Calculated properties

Crystal; Symmetry; Functional; Result
Sc3Ir2In3; P-62m; Eliashberg theory (on r2SCAN's linear response, with PBEsol's spin-orbit correction); "product of λ and the phonons' mean square energy 157 meV²; logarithmic mean energy of the phonons that couple in r2SCAN, with any correction for spin-orbit coupling 14.6 meV"
InNi21B20; Pm-3m; r²SCAN; "absorption of a small sphere in water (400 to 700 nm) 19 μm²/μm³; absorption of a small sphere in water (700 to 1350 nm) 6.0 μm²/μm³"
LaPoBr; Pnma; r2SCAN+rVV10; "energy above hull 0.0 meV/atom; cohesive energy 4.63 eV/atom; density 7.52 g/cm³; formation energy with spin-orbit coupling -1.848 eV/atom"
Rh12Ho2As7; P-3; r²SCAN; volume 15.7 Å³ per atom